Calculated properties

## hexagonal Yb5Si3 (P63/mcm)
r²SCAN results
absolute value of the spin moment μS at the Yb site (SOC included): 0.21 μ_B
net spin moment μS from a spin-orbit calculation: 0.92 μB per formula unit

## orthorhombic Zn4CuRu (Cmmm)
r²SCAN results
orbital-resolved DOS at EF for Ru 4d (eV⁻¹ per Ru atom): 0.70
orbital-resolved DOS at EF for Cu 3d (eV⁻¹ per Cu atom): 0.061
orbital-resolved DOS at EF for Zn 3d (eV⁻¹ per Zn atom): 0.011

## wolframite-type MoMnO4, V_O (q = 0), site 4g at 0.29 0.4 0.05, O-rich
r2SCAN+U results
formation energy E_f: 4.1 eV

## EuAcS2 (P4/mmm)
r2SCAN+rVV10 results
electronic DOS at the Fermi energy: 0.31 per eV per atom

## Cu2HgGeSe2S2 (Fmm2)
r²SCAN results
hole mass along the a-axis: 0.81 m0
hole effective mass along [001]: 0.98 m0
hole eff. mass (b direction): 1.1 m0

## tetragonal Np2SbO2 (I4/mmm)
r2SCAN+rVV10 results
ρ_calc: 10.42 g/cm^3
signed distance to the hull of all other phases (positive above): -43 meV per atom
E_coh: 6.31 eV/atom
density of states at the Fermi level: 0.46 per eV per atom

## Ra2CuHgO4 (P4/mmm)
HSE06 results
largest absolute integrated magnetization in any Cu atomic sphere: 0.65 μ_B

## La2IrPdP2O2 (P-4m2)
r²SCAN results
width of the energy range where the principal components of Re ε differ in sign: 0.85 eV
interband ε2 averaged over 800–2500 nm: 8.1

## orthorhombic IrY2As (Amm2)
r²SCAN results
computed E_gap with SO coupling: 0.00 eV

## orthorhombic PbCa2O4 (Pbam)
HSE06 results
computed minimum vertical gap between the valence and conduction bands: 3.06 eV

## cubic Zn3Zr3N (Fd-3m)
r²SCAN results
elastic constant C11: 258 GPa
elastic constant C12: 80.2 GPa
elastic constant C44: 84.8 GPa

## orthorhombic CrAlZnO4 (Imma)
HSE06 results
site magnetic moment (max.): 2.45 μ_B
volume magnetization μ0M: 0.00 T
energy gain of the FM state over the most stable alternative spin configuration: -16 meV per magnetic atom

## SnTaTi, (001)-cut slab, about 7 Å thick
HISS results
computed Eg: 0.0 eV

## monoclinic Pb5Te2I6 (C2/m)
rev-vdW-DF2 results
E_f: -0.7 eV/atom

## Sc4IrIn3 (P4/mmm)
r²SCAN results
mean Bader basin volume V_Bader of Sc: 12.6 Å^3
mean Bader basin volume V_Bader of Ir: 26.4 Å^3
mean Bader basin volume V_Bader of In: 30.1 Å^3

## hexagonal Mo3KSe3 (P63/m)
HSE06 + spin-orbit coupling results
ratio of electrical conductivity to relaxation time at 300 K without doping: 62 ×10¹⁸ per Ω m s
ratio of electrical conductivity to relaxation time at 600 K without doping: 75 ×10¹⁸ per Ω m s
ratio of electrical conductivity to relaxation time at 900 K without doping: 77 ×10¹⁸ per Ω m s